{"formula": "AgBi₂Li₅", "sg": "I4̄2d", "xc": "PBE", "magnetic moment [μB per formula unit]": 0.00}
{"formula": "Bi₄O₁₈Sr₂Ti₅", "sg": "Aea2", "xc": "r2SCAN+rVV10", "magnetic moment [μB per formula unit]": 0.00}
{"formula": "MoO₆Ta₂Ti", "sg": "R3", "xc": "LDA", "magnetic moment [μB per formula unit]": 0.00}
{"formula": "CuNSr", "sg": "Pnma", "xc": "r2SCAN+rVV10", "magnetic moment [μB per formula unit]": 0.00}
{"formula": "GeSbS", "sg": "C2/m", "xc": "rev-vdW-DF2", "magnetic moment [μB per formula unit]": 0.00}
{"formula": "In₂NbRbSe₆", "sg": "P1", "xc": "r2SCAN+rVV10", "magnetic moment [μB per formula unit]": 0.00}
{"formula": "o-MAX AlC₂Mo₂Ti", "xc": "r2SCAN", "magnetic moment [μB per formula unit]": 0.00}
{"formula": "perovskite F₃MnRb", "xc": "MS2", "magnetic moment [μB per formula unit]": 0.00}